Simulation summary

Formula  Space group  System  Theory  Remark  Result  experimental value
C8H18N3OP  P-1  -  r2SCAN+rVV10  -  distance to the convex hull 145 meV atom⁻¹; crystal binding energy relative to isolated atoms 4.24 eV per atom; density ρ 1.28 g/cm3  -
AlInN2  Pmn21  -  sX-LDA  -  theoretical direct band gap 1.772 eV  Al0.5In0.5N (alloy, wurtzite, P63mc): optical gap = 2.56 eV (film, sputtered on sapphire, degenerate n-type 10^20-10^21 cm-3, Burstein-Moss shifted)
Ba2PdHfO6  Fm-3m  valence-band holes  r2SCAN + spin-orbit coupling  The undoped crystal's own electrons and holes change the coefficient by 10 μV/K or more up to 10¹⁸ per cm³ at 900 K, and the second set's often at heavier doping and lower temperature too. Those values hang on the gap, and on giving electrons and holes the same relaxation time. r2SCAN usually makes a gap too narrow. HSE06 gives these bands a gap of 2.85 eV  (S²σ/τ)_max at T = 300 K 20 ×10¹⁰ W/(m K² s); (S²σ/τ)_max at T = 600 K 42 ×10¹⁰ W/(m K² s); (S²σ/τ)_max at T = 900 K 52 ×10¹⁰ W/(m K² s)  -
ScHf2NbCo8  R3m  -  r2SCAN meta-GGA  -  largest atomic magnetic moment 1.42 μ_B; saturation magnetization 0.62 T; magnitude of the spin polarization at the Fermi level 18 %; FM stabilisation energy against the most favourable competing order 11 meV per magnetic atom  -
cesium hydride (CsH)  Cmcm  -  r2SCAN+rVV10  -  mean Bader charge on cesium atoms 0.75 e; mean Bader charge on hydrogen atoms -0.75 e  -
LaV2O6(IO3)  Pbcm  Ni substituting for vanadium, 4c site (0.47, 0.25, 0)  r2SCAN with HSE06 band edges  -  no-phonon line energy for electron trapping by the defect in charge state -1 2.05 eV; lattice relaxation energy for electron capture by the -1 charge state 0.66 eV; mean phonon energy Eph for capture of an electron by the -1 charge state 64 meV; lower bound on the Huang–Rhys factor S for electron capture in charge state -1 10.3; classical barrier height Eb for radiationless electron capture at defect charge -1 0.73 eV; peak emission energy Eem for electron capture at charge -1 (if radiative) 1.39 eV  -
Cmcm ScGe2(010) on P63/mmc GaSe(0001)  -  -  r2SCAN+rVV10  this method failed a lab check: work of separation  work per unit area to separate the interface into two free surfaces 0.62 J m⁻²  -
nickel(111) bonded to diplatinum silicide (112)  -  -  r2SCAN+rVV10  this method failed its lab check  reversible work per unit area to separate the interface into two free surfaces 3.52 J m⁻²; Wad (capped at 2γ_metal) 3.52 J m⁻²; wetting angle 65 °  -
NiPt2Se6  C2/m  -  r2SCAN+rVV10  -  energy of exfoliation 20.7 meV/Å^2; energy per atom required to isolate a layer from the bulk 79 meV atom⁻¹; exfoliation energy E_exf referenced to a more stable stacking sequence 23.5 meV/Å^2  -
MgCd3Te4  Amm2  electrons  r2SCAN + spin-orbit coupling  -  thermoelectric power at 300 K and a carrier density of 1e+18 cm⁻³ -225 μV/K; thermoelectric power at 300 K and a carrier density of 1e+19 cm⁻³ -78 μV/K; thermoelectric power at 300 K and a carrier density of 1e+20 cm⁻³ -22 μV/K  -
C7H13ClN2O  P-1  -  r2SCAN+rVV10  -  valence-band separation Ev1 − Ev2 0.36 eV  -
LiAuH2  R-3m  -  HSE06 hybrid DFT  -  average volume per atom 10.8 Å³ per atom  -